First-principles data

- Pt-Ni-Al compound PtNiAl2 (space group I-4m2): SevenNet-0 (machine-learned potential) unit cell volume 108.2 Å³, number of atoms in the cell 8
- Cs2Na3TlO4 (space group Ibam): DFT-r2SCAN unit cell volume (Z = 4) 800.8 Å³